According to r²SCAN, cubic intermetallic Mn7Ga in Im-3m, cubic has a shear modulus of 53.8 GPa and a Young's modulus of 133 GPa.
At the GGA-PBEsol level, trigonal beryllium zinc sulfide (BeZnS2) in P3m1, trigonal (+3% biaxial strain in the (0001) plane) shows a transverse speed of sound in a polycrystal of 3.551 km/s and an elastic Debye temperature of 453.1 K.